Simulation summary

Boltzmann equation in r2SCAN+U run on W2O5 (Pba2), temperature: 300 finished: mean phonon Γ/ω (r2SCAN+U, 300 K) = 1.5 %, coherence fraction κC/κL at 300 K (r2SCAN+U, BTE) = 2.71 %